Simulation summary

Gd5O24Y11 (P1) by DFT (r2SCAN) -> volume of the conventional unit cell 607.2 Å³, number of formula units Z 1
Fe16Ge7Sc6 (Fm-3m) by DFT (PBE) -> unit-cell volume (116 atoms) 1592 Å³
CaMnO3 (calcium manganite) (Cmcm) by MACE-MPA-0 (machine-learned potential) -> volume of the unit cell 342.7 Å³, number of formula units Z 4, volume per atom 17.13 Å³
Cu3GaO6Sc2 (C2/m) by vdW-DF-C09 -> volume of the conventional unit cell 291.2 Å³, number of atoms in the cell 24
ordered W0.5Mo0.5SSe (Cm) by PET-OMat-S+D3(BJ) (machine-learned potential) -> volume of the conventional unit cell (12 atoms) 225.4 Å³
pyrite-type cadmium peroxide by r2SCAN+rVV10 -> cell volume V (Z = 4) 148.2 Å³
Li2Ba2ZrS5 (C2/m) by hybrid DFT (HSE06) -> unit cell volume (Z = 2) 467.0 Å³
wurtzite GeSi (P6_3mc) by hybrid DFT (HSE06) -> unit-cell volume 85.48 Å³, number of formula units Z 2, volume per atom 21.37 Å³
TaWC2 (P-6m2) by PET-OMat-S (machine-learned potential) -> cell volume V 50.65 Å³, number of atoms in the cell 4, volume per atom 12.66 Å³
SrCN2 (Pnnm) by r2SCAN+rVV10 -> volume of the conventional unit cell 128.4 Å³, number of formula units Z 2
Pt3Sc4 (P4/mmm) by DFT (r2SCAN) -> conventional cell volume (7 atoms) 137.9 Å³, volume per atom 19.70 Å³
Sn (tin) (P6/mmm) by DFT-LDA -> unit-cell volume (1 atom) 26.60 Å³
CNTaZr (P4/mmm) by PET-MAD-S 1.6 (machine-learned potential) -> volume of the unit cell 46.95 Å³, number of formula units Z 1
Cu2MgSiTe4 (I-42m) by r2SCAN+rVV10 -> unit cell volume 438.4 Å³, number of atoms in the cell 16
CoNi12Ga2Sb (I4/mmm) by DFT (r2SCAN) -> unit cell volume 363.2 Å³, number of atoms in the cell 32, volume per atom 11.35 Å³
spinel Ni2O4Zn by CHGNet 0.3.0 (machine-learned potential) -> volume of the conventional unit cell (56 atoms) 577.5 Å³
Ag2BiCa4Pb (R-3m) by DFT (PBE) -> cell volume (hexagonal axes, 24 atoms) 670.2 Å³, volume per atom 27.93 Å³
Ga2GeMgN4 (Pnma) by DFT (r2SCAN) -> unit-cell volume (Z = 4) 374.4 Å³
inverse Heusler Mn2RuSi by DFT (r2SCAN) (remark: doubtful) -> unit cell volume 213.1 Å³, number of formula units Z 4
calcium carbide-II (C2/c) by DFT (r2SCAN) -> cell volume (12 atoms) 193.9 Å³
BaO6PuSr (P312) by DFT (r2SCAN) -> unit-cell volume (Z = 1) 165.4 Å³
GaGeNaO4 (I-4) by hybrid DFT (HSE06) -> unit cell volume 203.6 Å³, number of formula units Z 2
PtTi2Zr3 (Cmmm) by EAM (force field) (remark: doubtful: it relaxed to a cell whose proportions differ from the given one's by over 8%) -> unit cell volume (Z = 2) 239.6 Å³
GaInN2 (P3m1) by DFT (r2SCAN) -> cell volume 54.03 Å³, number of formula units Z 1, volume per atom 13.51 Å³